Computed values

r2SCAN meta-GGA predicts that FePtCu2 in I-4m2 has a volume of the unit cell of 102.3 Å³ and a number of atoms in the cell of 8.